* Sc2PtGa3 [P3m1]: PET-MAD-S 1.6 (machine-learned potential) volume of the unit cell 108.1 Å³, number of formula units Z 1, volume per atom 18.02 Å³